Computed values

[HSE06] NaRuF6 (P312): average volume per atom = 15.1 Å3/atom